Computed values

Ge7Si25 (space group No. 1) was studied in DFT (r2SCAN) (remark: signs depend on the cell's orientation), where its e21 coefficient equals 0.00 C/m2, its e22 coefficient equals 0.00 C/m2, its e23 coefficient equals 0.00 C/m2, its e24 coefficient equals 0.00 C/m2, its e25 coefficient equals 0.00 C/m2 and its e26 coefficient equals 0.00 C/m2.